{"compound": "tetragonal Au5CuSi", "space_group": "P4/mmm", "method": "r²SCAN", "occupation n_3d per Cu atom": 9.8, "centroid of the occupied Cu 3d PDOS (EF = 0) [eV]": -2.17, "occupation n_5d per Au atom": 9.7, "centroid of the occupied Au 5d PDOS (EF = 0) [eV]": -4.95, "occupation n_3p per Si atom": 3.1, "centroid of the occupied Si 3p PDOS (EF = 0) [eV]": -4.96}
{"compound": "chalcopyrite magnesium silicon arsenide", "system": "Si_As", "method": "DD-RSH-CAM", "trap level Et − Ev (1+/0) [eV]": 0.32, "trap depth Ec − Et (1+/0) [eV]": 1.61, "trap level Et − Ev (0/1-) [eV]": 0.92, "trap depth Ec − Et (0/1-) [eV]": 1.00}
{"compound": "trigonal Bi2Ca4O9", "space_group": "P-3c1", "system": "(10-12) facet", "method": "r²SCAN", "surface energy [J m-2]": 1.04}
{"compound": "Cd5STeSe3", "space_group": "P1", "method": "WC", "theoretical band gap [eV]": 0.45}
{"compound": "monoclinic Ni2Pd2W", "space_group": "C2/m", "method": "MACE-MPA-0 (machine-learned potential)", "volume [Å³ per atom]": 13.6}
{"compound": "P-3m1 Ba5Ta4O15(0001) with a Fm-3m Ag(111) overlayer", "method": "r2SCAN+rVV10", "remark": "this method failed a lab check: work of separation", "work per unit area to separate the interface into two free surfaces [J m-2]": 0.544}
{"compound": "R-3m Ba3V2O8(01-12) on F-43m GaN(110)", "method": "r2SCAN+rVV10", "work per unit area to separate the interface into two free surfaces [J m-2]": 1.02, "shortest interfacial contact distance [Å]": 1.99, "interfacial dipole energy [eV]": -2.49}
{"compound": "TbPO4", "space_group": "I41/amd", "system": "C on O's site", "method": "DD-RSH-CAM", "remark": "further charges may be stable; 4f levels left out", "trap level Et − Ev (0/1-) [eV]": 5.68, "trap depth Ec − Et (0/1-) [eV]": 4.32, "trap level Et − Ev (1-/2-) [eV]": 6.66, "trap depth Ec − Et (1-/2-) [eV]": 3.33}
{"compound": "MoRh4Ir", "space_group": "Cmmm", "method": "r²SCAN", "average Bader volume of Mo [Å³]": 11.8, "average Bader volume of Rh [Å³]": 14.2, "average Bader volume of Ir [Å³]": 15.6}
{"compound": "Ba2YGaO5", "space_group": "P21/c", "method": "r²SCAN", "E_above_hull [meV/atom]": 0.0, "cohesive energy (E_coh) [eV per atom]": 5.83, "mass per unit volume [g cm⁻³]": 5.73}
{"compound": "rhombohedral Os3Te8", "space_group": "R-3", "method": "r2SCAN+rVV10", "heat of formation [eV per atom]": -0.04}
{"compound": "orthorhombic LaLiO3Sr", "space_group": "Pnma", "method": "r²SCAN", "me* along b [m_0]": 0.90, "electron effective mass along [001] [m_0]": 1.4, "me*[100] [m_0]": 1.7}
{"compound": "SrMgZnGa2", "space_group": "I-4m2", "method": "vdW-DF3-opt1", "density of states N(E) averaged over approximately EF ± 0.2 eV [states/eV per atom]": 0.421}
{"compound": "zircon-type ZrSiO4", "system": "Al_Si-La_Zr", "method": "HSE", "remark": "Al_Si–La_Zr(+2) can rearrange into a lower defect; the host may rearrange around Al_Si–La_Zr(+2); shallow levels aren't counted", "highest stable charge state [e]": 2}
{"compound": "AlB2-type ScZn2", "method": "DFT-LDA", "volume [Å³ per atom]": 16.0}
{"compound": "tetragonal Co5HfY4", "space_group": "P4/mmm", "method": "r²SCAN", "average Bader volume of Y [Å³]": 15.6, "average Bader volume of Hf [Å³]": 15.1, "average Bader volume of Co [Å³]": 21.7}